Crystal; Space group; System; Theory; Remark; Result
VNi2 deposited on AlGaN2(0001); -; -; r2SCAN with HSE06 band edges; this method failed its lab check; "barrier height ΦBn 1.71 eV; barrier height ΦBp 2.47 eV"
LaP2; Cc; -; r²SCAN; signs depend on the cell's orientation; "electronic contribution to the electro-optic coefficient r11 2.77 pm/V; electronic contribution to the electro-optic coefficient r33 -0.87 pm/V; electronic contribution to the electro-optic coefficient r42 1.34 pm/V; electronic contribution to the electro-optic coefficient r62 0.64 pm/V; electronic contribution to the electro-optic coefficient r23 1.30 pm/V; electronic contribution to the electro-optic coefficient r21 0.60 pm/V"
Cu2InAlO4; C2/m; -; DD-r2SCANH; -; theoretical direct gap Eg,dir 3.037 eV
TlBr3; C2/m; -; r2SCAN+rVV10; -; shortest Tl–Br bond length 2.76 angstrom
Sc4SnSe3; Cmmm; -2.25% (010) biaxial strain; HSE; -; "density of electronic states g(E) within roughly 0.2 eV on either side of the Fermi level 0.297 states/eV per atom; E_strain 15.03 meV/atom; direction-averaged in-plane stress σip (positive for tension) -5.323 GPa"
Im-3m Mo(110) on Cmcm FeAl6(100); -; -; r2SCAN+rVV10; -; "W_sep 3.97 J m-2; shortest distance across the interface 2.58 angstrom; interfacial contact potential 0.813 eV"
Nb2NiSe4S2; C2/m; -; r2SCAN+rVV10; -; E_form -0.86 eV per atom
ScTi2Cu4; I4/mmm; -; r²SCAN; -; "mean Sc Bader volume 10.6 Å3; mean Cu Bader volume 16.0 Å3"